First-principles data

Crystal & Space group & Case & Theory & Remark & Result \\
\hline
Ba$_{2}$Zr$_{7}$O$_{16}$ & #148 & Ba vacancy defect (VBa) & r²SCAN with HSE06 band edges & - & full width at half maximum of the emission band at room temperature for electron capture at charge +1 0.83 eV \\
monoclinic BiScO$_{3}$ & - & F at the O position (FO), Wyckoff position 8f (0.15, 0.03, 0.83) & r²SCAN with HSE06 band edges & - & full width at half maximum of the emission band at room temperature for hole capture at charge 0 0.74 eV \\
ferroelectric LiNbO$_{3}$ & #161 & Ti at the Li position (TiLi) & r²SCAN with HSE06 band edges & further charges may be stable & full width at half maximum of the emission band at room temperature for hole capture at charge +2 0.58 eV \\
Sc$_{3}$GaO$_{6}$ & #148 & Ga vacancy defect (VGa), site multiplicity 3, Wyckoff letter b, coordinates 0, 0, 0.5 & r²SCAN with HSE06 band edges & - & full width at half maximum of the emission band at room temperature for electron capture at charge -2 0.64 eV \\
ordered LiTa$_{0.25}$Nb$_{0.75}$O$_{3}$ & #146 & N at the O position (NO), site multiplicity 9, Wyckoff letter b, coordinates 0.01, 0.38, 0.97 & r²SCAN with HSE06 band edges & - & full width at half maximum of the emission band at room temperature for electron capture at charge 0 0.72 eV \\
LiNbO3-type ZnTiO$_{3}$ & - & N at the O position (NO) & r²SCAN with HSE06 band edges & - & full width at half maximum of the emission band at room temperature for electron capture at charge 0 0.64 eV \\
Ca$_{3}$AlP$_{3}$ & #62 & Co at the Al position (CoAl) & r²SCAN with HSE06 band edges & - & full width at half maximum of the emission band at room temperature for electron capture at charge 0 0.31 eV \\
Ca2TiO4 & Pnma & Sm on Ca's site, site 4c at 0.22 0.25 0.49 & r²SCAN with HSE06 band edges & further charges may be stable & full width at half maximum of the emission band at room temperature for hole capture at charge 0 0.74 eV \\